Computed values

BaMoRuP2 (space group I-4m2)
functional: hybrid DFT (HSE06)
maximum absolute site-projected moment within Mo spheres: 0.93 Bohr magnetons
maximum absolute site-projected moment within Ru spheres: 0.39 Bohr magnetons

NaCd2MnBr8 (space group P2/m, monoclinic)
functional: hybrid DFT (HSE06)
maximum absolute site-projected moment within Mn spheres: 4.00 Bohr magnetons

Na2V3F8 (space group C2/m, monoclinic)
functional: hybrid DFT (HSE06)
maximum absolute site-projected moment within V spheres: 2.27 Bohr magnetons

Bi2NiPtO6 (space group R3)
functional: hybrid DFT (HSE06)
maximum absolute site-projected moment within Ni spheres: 1.69 Bohr magnetons

Fr2Rh3Se4 (space group Fmmm, orthorhombic)
functional: hybrid DFT (HSE06)
maximum absolute site-projected moment within Rh spheres: 0.76 Bohr magnetons
maximum absolute site-projected moment within Se spheres: 0.10 Bohr magnetons

Ba3Fe2PdO9 (space group P-3m1)
functional: hybrid DFT (HSE06)
maximum absolute site-projected moment within Fe spheres: 3.61 Bohr magnetons

NaCe4N5 (space group C2/m, monoclinic)
functional: hybrid DFT (HSE06)
maximum absolute site-projected moment within Ce spheres: 0.88 Bohr magnetons

SnV3Cl8 (space group R-3m)
functional: hybrid DFT (HSE06)
maximum absolute site-projected moment within V spheres: 2.53 Bohr magnetons